| Formula | Space group | System | Functional | Formation energy [eV] |
|---|---|---|---|---|
| tetragonal Nb₂Ni₂GeSi | P4mm, tetragonal | neutral Vac(Nb) (next to 1 Ge, 4 Nb, 4 Ni and 4 Si), 24-atom supercell, referenced to the pure elements | r2SCAN meta-GGA | 3.19 |